DFT results

We ran PET-MAD-S 1.6 (machine-learned potential) on Pd7Au (space group C2/m) and found that its energy of formation is 0.0 eV/atom. When Sr4V4O11 (space group Pm) is calculated with HSE06, the calculated band gap is 2.0 eV. We ran r²SCAN+rVV10 with HSE06 band edges on Sn on In's site in CdIn2GeAs4 (space group I-42m) (in the growth that favours it most) and found that its formation energy with Fermi level at valence band top (charge +1) is -0.29 eV and its formation energy with Fermi level at valence band top (charge 0) is 0.17 eV. We ran r²SCAN+SOC on the MoNb2Ti(110) surface (space group Fm-3m) (9.1 Å thick film) and found that its work function is 4.5 eV. We ran Boltzmann equation in the hybrid HSE06 on O4TaV (space group I4_1md) (temperature: 300) and found that its mean width of the phonons, as a share of their frequency, at 300 K by the Boltzmann equation in HSE06 is 1.64 % and its share of the lattice thermal conductivity that is tunnelling between modes at 300 K by the Boltzmann equation in HSE06 is 4.12 %. When electron transport in rocksalt InN is calculated with HSE06 with spin–orbit coupling, the Seebeck coefficient at 300 K (doping 1e+18 per cm³) is -210 μV/K and the Seebeck coefficient at 300 K (doping 1e+19 per cm³) is -68 μV/K. When the CaO6TeTi(11-20) surface (space group P312) (2 O termination above O, from the bulk band edges) is calculated with r2SCAN, the surface ionization energy is 8.0 eV. We ran r²SCAN+rVV10 on Br5CuPr4 (space group C2/m) and found that its resistivity times mean free path along worst axis is 182 ×10⁻¹⁶ Ω m². We ran r2SCAN on InIrRhZr (space group F-43m) and found that its permittivity at 633 nm (ε1) is 1.9 and its permittivity at 633 nm (ε2) is 17. We ran r²SCAN+rVV10 with HSE06 band edges on a substitutional indium impurity at the cadmium site (In_Cd) in ordered CdTe0.25Se0.25S0.5 (space group I-42m) (optimal growth conditions for forming the defect) and found that its formation energy with Fermi level at valence band top (charge +1) is -1.17 eV, its formation energy with Fermi level at valence band top (charge 0) is 0.41 eV and its formation energy with Fermi level at valence band top (charge -1) is 2.66 eV. We ran r2SCAN on amorphous SiO2/largely crystalline HfO2 with a layer of Sc-La oxide containing 75% Sc and 25% La (remark: a learned potential made the glass) and found that its threshold shift is -0.344 V, its added thickness is 2.317 Å and its energy per cation from its crystalline oxide is -0.054 eV. We ran r²SCAN+rVV10 with HSE06 band edges on P-43m Cu3TaS4(100) on Cmcm La3TaO7(100) and found that its valence offset (film less substrate) is 0.25 eV and its conduction offset (film less substrate) is -1.83 eV.